First-principles data

With PET-OMat-S (machine-learned potential), we obtain for Sn1 Ta1 V2 (space group Cmcm) a lowest optical phonon at the zone centre (negative if imaginary) of 87.00 cm⁻¹.
With DD-r2SCANH, we obtain for In1 O3 Sn1 (space group P-31m) an onset of strong absorption (10 per μm) of 4.288 eV, a reflectance at 589 nm of 9.975 %, a refractive index at 589 nm of 1.923, an extinction coefficient at 589 nm of 0.000, a refractive index at 193 nm of 2.146 and an extinction coefficient at 193 nm of 0.706.
With DFT (r2SCAN), we obtain for LiCa6Ni5N6 (space group P2/m) a bulk modulus of 101 GPa.
With DFT (PBEsol), we obtain for a (0001) film of YbAl2Ge2 (about 14 Å thick) (remark: doubtful) a density of states within about 0.2 eV of the Fermi level of 1.505 states/eV per atom.